Within r²SCAN+rVV10, TiTc(100)/Mg3NF3(100) (remark: this method failed a lab check: work of separation) is found to have a work of separation of 2.15 J/m². Fm-3m Mg2Sn(110) on Pm-3m BaSnO3(110), fit 2 was studied in r²SCAN+rVV10, where its work of separation equals 1.98 J/m², its smallest cross-interface atomic separation equals 1.91 Å and its interfacial dipole equals -0.0548 eV. IrO2(101)/Re(10-10) was studied in r²SCAN+rVV10, where its work of separation equals 4.36 J/m², its smallest cross-interface atomic separation equals 2.17 Å and its contact potential equals 0.56 eV. Ti3AlC2(0001)/HfSiO4(101) was studied in r²SCAN+rVV10 (remark: this method failed a lab check: work of separation), where its work of separation equals 1.78 J/m². Within r²SCAN+rVV10, Cu2O(110)/PbBrF(001) is found to have a work of separation of 0.580 J/m², a smallest cross-interface atomic separation of 2.33 Å and an interfacial dipole of 0.280 eV. Within r²SCAN+rVV10, Fddd Sc2S3(001) on P63/mmc BN(0001) is found to have a work of separation of 0.30 J/m², a smallest cross-interface atomic separation of 3.03 Å and an interfacial dipole of 0.59 eV. Within r²SCAN+rVV10, Rh(100)/Ba2PdF6(100) (remark: this method failed a lab check: work of separation) is found to have a work of separation of 0.944 J/m². Within r²SCAN+rVV10, BP(100)/Ba2ZnBi2(010) is found to have a work of separation of 1.06 J/m², a smallest cross-interface atomic separation of 2.79 Å and an interfacial dipole of 2.59 eV. hexagonal Si3N4(10-10)/AlF3(11-20) was studied in r²SCAN+rVV10, where its work of separation equals 1.15 J/m², its smallest cross-interface atomic separation equals 1.71 Å and its interfacial dipole equals -2.58 eV. Within r²SCAN+rVV10, Ru5Si3(010)/Cu(111), lattice match 2 is found to have a work of separation of 3.39 J/m², a smallest cross-interface atomic separation of 2.29 Å and a contact potential of -0.399 eV. Sb2S3(100)/CdZnTe2(100) [zincblende (110)] was studied in r²SCAN+rVV10, where its work of separation equals 0.21 J/m², its smallest cross-interface atomic separation equals 2.78 Å and its interfacial dipole equals -0.22 eV. CoSn2(110)/HgCdTe2(001) [zincblende (100)] was studied in r²SCAN+rVV10 (remark: this method failed a lab check: work of separation), where its work of separation equals 0.70 J/m².